Simulation summary

Calculations on Nb3C2S (P63/mmc) with DFT-r2SCAN yield a cell volume per atom of 12.7 Å³ per atom.
With DFT-r2SCAN, we obtain for CaAu2Si (Cmcm) an elastic stiffness constant C11 of 104 GPa, an elastic stiffness constant C12 of 66.0 GPa, an elastic stiffness constant C13 of 58.2 GPa, an elastic stiffness constant C22 of 152 GPa, an elastic stiffness constant C23 of 88.4 GPa and an elastic stiffness constant C33 of 137 GPa.
With r2SCAN+rVV10, we obtain for LiKTeI6 (P312) a m_e* in the ab plane of 1.5 m_0 and a m_e* along c of 0.79 m_0.
Calculations on MnMgSi (P4/nmm) with DFT-HSE06 (remark: doubtful) yield a cell volume per atom of 18.0 Å³ per atom.
With r2SCAN+D3(BJ), we obtain for diphosphorus trisulfide (P21/c) (remark: without LO-TO splitting) an ω_max(Γ) of 512 cm^-1.
With DFT-r2SCAN, we obtain for calcium copper ruthenate (Im-3) a shortest Cu–O bond length of 1.91 Å, a shortest Ru–O bond length of 1.99 Å and a shortest Ca–O bond length of 2.62 Å.
With r2SCAN with HSE06 band edges, we obtain for Ho on Zn's site in Zn2SnO4 (P4122) (site 4c at 0.25 0.25 0.38, in the growth that favours it most) a defect formation enthalpy with the Fermi energy at midgap of -0.19 eV.
With r2SCAN shifted to the HSE06 gap, we obtain for rubidium iodate (R3m) a refractive index at 589 nm (E ⊥ c) of 1.99 and a n_c(589 nm) of 1.78.
With DFT-HSE06, we obtain for Rb3WH7 (Fmm2) a magnitude of the largest W magnetic moment within atomic spheres of 0.58 μB.
Calculations on Bi2Po2Se (R-3m) with r2SCAN+rVV10 yield an EFG tensor eigenvalue V_zz for Se of 1.37 ×10²¹ V/m² and a quadrupole asymmetry parameter for selenium of 0.00.
With DFT-HSE06, we obtain for CdCu2SiSeTe3 (Cm) (-2% uniaxial deformation along [100]) (remark: without LO-TO splitting) an ω_max(Γ) of 390 cm^-1.
Calculations on NaAlS2 (P-3m1) with HSE06+BSE yield a binding energy E_bind of the lowest momentum-direct exciton of 0.494 eV and a BSE refractive index at 589 nm of 2.452.
With DFT-r2SCAN, we obtain for ZnWO4 (P21/c) an elastic stiffness constant C46 of -55.5 GPa.
With r2SCAN+U, we obtain for Pd3CuK2F12 (C2/m) a mean Bader atomic volume of potassium of 21.8 Å³, a mean Bader atomic volume of copper of 9.2 Å³, a mean Bader atomic volume of palladium of 13.4 Å³ and a mean Bader atomic volume of fluorine of 14.9 Å³.
Calculations on LaZr2Sn (Cmcm) with PET-OMat-S (machine-learned potential) yield a cell volume per atom of 27.9 Å³ per atom.
Calculations on SnMgBa (P4/nmm) with rev-vdW-DF2 yield a crystal density of 4.76 g/cm^3, a ΔE vs. competing phases of -71 meV atom⁻¹ and a DOS(E_F) of 0.11 per eV per atom.
With r2SCAN+rVV10, we obtain for Ge2P2S6 (Pc) a compression modulus of 18 GPa.
With r2SCAN+rVV10, we obtain for the (101) surface of Ba8Bi4OF2 (I4/mmm) (ending in half a plane of BaO over Ba) a Δz of surface Ba (positive away from the slab center) of 0.06 Å and a Δz of surface O (positive away from the slab center) of -0.13 Å.
Calculations on ZnBiO3 (R3) with DFT-HSE06 yield a computed direct gap E_g^dir of 2.25 eV, a computed E_g (with SOC) of 1.47 eV and a computed spin-orbit-corrected direct band-gap energy of 2.23 eV.
Calculations on Y3IrCuNiAl3 (P-6) with DFT-r2SCAN yield a density of electronic states g(E) within roughly 0.4 eV on either side of the Fermi level of 0.740 states/eV per atom and an Y3IrNi2Al3–Y3IrCu2Al3 mixing energy (P-62m endmembers as reference) of -2.571 meV atom⁻¹.
With DFT-r2SCAN, we obtain for PtLa3Ge2 (Pnma) a shortest Pt–Ge bond length of 2.69 Å and a shortest La–Pt bond length of 3.03 Å.
Calculations on Ce on Li's site in Cs3LiTi7O16 (P1) with DD-RSH-CAM yield a (3+/2+) defect level above the top of the valence band of 3.68 eV and a (3+/2+) defect level below the bottom of the conduction band of 2.59 eV.
With DFT-HSE06, we obtain for PuPS4 (P-1) a computed direct gap E_g^dir of 2.73 eV.
With r2SCAN+U, we obtain for Cr4NiZnO8 (Cm) a B/G of 3.50, a longitudinal sound velocity v_L of 7.19 km/s, a transverse wave speed c_T of 3.27 km/s, a mean sound speed of 3.68 km/s, a θ_D of 504 K and a theoretical minimum κ_L of 1.6 W/mK.
Calculations on MgBr2·6H2O (C2/m) with r2SCAN+rVV10 yield a size of the Br NMR quadrupolar coupling C_Q of 34.2 MHz and a highest-frequency Br NQR line of 17.2 MHz.
Calculations on magnesium thioaluminate (R-3m) with r2SCAN+rVV10 yield a root-mean-square displacement of Mg along one axis at 0 K of 0.059 Å, a root-mean-square displacement of Al along one axis at 0 K of 0.052 Å and a root-mean-square displacement of S along one axis at 0 K of 0.052 Å.
Calculations on WSi2 on Si(001), with N segregated at the interface with r2SCAN with HSE06 band edges (remark: this method failed its lab check) yield an n-type SBH of 0.67 eV and a p-type SBH of 0.45 eV.
Calculations on a sheet of AsP (C2/m) (3 layers) with rVV10 yield an average nearest-neighbor distance of 2.341 Å, a height difference Δz between the highest and lowest atoms of 10.60 Å and a mean layer spacing of 4.575 Å.
With DFT-r2SCAN, we obtain for ZrRh2Ir (P4/mmm) a Fermi-level density of states of 0.73 per eV per atom.
With DFT-HSE06, we obtain for Sn2Rh2Sr (I4/mmm) (lattice parameters set to SrAg2Sn2 values) a computed band gap of 0.00 eV.
With r2SCAN+rVV10, we obtain for GaPtBa2 (R3m) a platinum site moment of 0.06 μB and a gallium site moment of 0.03 μB.
With r2SCAN+U, we obtain for V2TiO4 (Fd-3m) an elastic shear modulus of 67.7 GPa, a Young modulus of 181 GPa, a Poisson coefficient of 0.33, a crystal density of 4.59 g/cm^3, an inverse volume compressibility of 181 GPa and a universal elastic anisotropy (A_U) of 0.01.